DFT results

Task: estimate the PBEsol with the dimer method result for the Cd knock-out event in GaP at −2% lattice strain.
Answer: barrier against return 0.423 eV